LaMnO4 [I4_1/amd], T = 600 K by r2SCAN+U -> lattice thermal conductivity (a) 3.5 W/(m K), lattice thermal conductivity (b) 3.5 W/(m K), lattice thermal conductivity (c) 5.0 W/(m K)
AlB2-type B2Ta, T = 600 K by r2SCAN (remark: metallic, and in good metals electrons carry most of the heat; by r2SCAN, their part is 62 W/(m K) at 300 K; the lattice part leaves out scattering by electrons, so may be too high) -> lattice thermal conductivity (a) 21 W/(m K), lattice thermal conductivity (b) 21 W/(m K), lattice thermal conductivity (c) 14 W/(m K)
Ba3S6UV [R-3c], T = 300 K by r2SCAN+rVV10 -> lattice thermal conductivity 1.9 W/(m K), isotopically pure lattice thermal conductivity 1.9 W/(m K), lattice thermal conductivity in 100 nm grains 1.3 W/(m K), lattice thermal diffusivity 1.3 mm²/s, isochoric heat capacity 1.51 MJ/(m³ K), heat capacity weighted anharmonic linewidth percent of frequency 2.2
chalcopyrite AgAlTe2, T = 300 K by r2SCAN+rVV10 -> lattice thermal conductivity (a) 1.6 W/(m K), lattice thermal conductivity (b) 1.6 W/(m K), lattice thermal conductivity (c) 1.4 W/(m K)
HfS2 [R-3m], T = 300 K by r2SCAN+rVV10 -> lattice thermal conductivity (a) 18 W/(m K), lattice thermal conductivity (b) 18 W/(m K), lattice thermal conductivity (c) 2.4 W/(m K)
Li2TeO4 [P4122], at 600 K by r2SCAN -> lattice thermal conductivity 2.2 W/(m K), isotopically pure lattice thermal conductivity 2.2 W/(m K), lattice thermal conductivity in 100 nm grains 1.9 W/(m K), lattice thermal diffusivity 0.64 mm²/s, isochoric heat capacity 3.49 MJ/(m³ K), heat capacity weighted anharmonic linewidth percent of frequency 7.4
CLaN2O2Y [P3m1], T = 300 K by r2SCAN -> lattice thermal conductivity 4.9 W/(m K), isotopically pure lattice thermal conductivity 4.9 W/(m K), lattice thermal conductivity in 100 nm grains 4.0 W/(m K), lattice thermal diffusivity 2.4 mm²/s, isochoric heat capacity 2.02 MJ/(m³ K), heat capacity weighted anharmonic linewidth percent of frequency 3.3
CrCuS3Sr [Cmcm], T = 600 K by r2SCAN -> lattice thermal conductivity (a) 2.8 W/(m K), lattice thermal conductivity (b) 1.4 W/(m K), lattice thermal conductivity (c) 1.4 W/(m K)
chalcopyrite NaPN2 [I-42d], at 600 K by r2SCAN -> lattice thermal conductivity 8.6 W/(m K), isotopically pure lattice thermal conductivity 8.6 W/(m K), lattice thermal conductivity in 100 nm grains 6.2 W/(m K), lattice thermal diffusivity 2.6 mm²/s, isochoric heat capacity 3.31 MJ/(m³ K), heat capacity weighted anharmonic linewidth percent of frequency 2.7
CaMnOS [Cmc2_1], T = 300 K by r2SCAN -> lattice thermal conductivity 4.8 W/(m K), isotopically pure lattice thermal conductivity 4.8 W/(m K), lattice thermal conductivity in 100 nm grains 3.3 W/(m K), lattice thermal diffusivity 2.4 mm²/s, isochoric heat capacity 1.99 MJ/(m³ K), heat capacity weighted anharmonic linewidth percent of frequency 1.7
KLaTe2 [R-3m], T = 300 K by r2SCAN+rVV10 -> lattice thermal conductivity (a) 3.6 W/(m K), lattice thermal conductivity (b) 3.6 W/(m K), lattice thermal conductivity (c) 1.8 W/(m K)
AsO4Pr [I4_1/a], T = 600 K by r2SCAN -> lattice thermal conductivity 4.2 W/(m K), isotopically pure lattice thermal conductivity 4.2 W/(m K), lattice thermal conductivity in 100 nm grains 3.3 W/(m K), lattice thermal diffusivity 1.4 mm²/s, isochoric heat capacity 2.91 MJ/(m³ K), heat capacity weighted anharmonic linewidth percent of frequency 2.6
Ba2GdCl7 [P21/c], at 300 K by r2SCAN+rVV10 -> lattice thermal conductivity (a) 0.65 W/(m K), lattice thermal conductivity (b) 0.60 W/(m K), lattice thermal conductivity (c) 0.71 W/(m K)
AlInMoO6 [P4_2nm], T = 600 K by r2SCAN -> lattice thermal conductivity (a) 4.2 W/(m K), lattice thermal conductivity (b) 4.2 W/(m K), lattice thermal conductivity (c) 3.5 W/(m K)